Task: estimate the r2SCAN+rVV10 result for monoclinic C20H18OS (space group P21).
Answer: electron DOS effective mass 3.6 mₑ, effective DOS Nc (T = 300 K) 1.7e+20 cm^-3, energy separation between the two lowest conduction bands 0.00 eV, effective hole mass 8.8 mₑ, hole density-of-states effective mass 6.3 mₑ and effective valence band density of states (300 K) 4e+20 cm^-3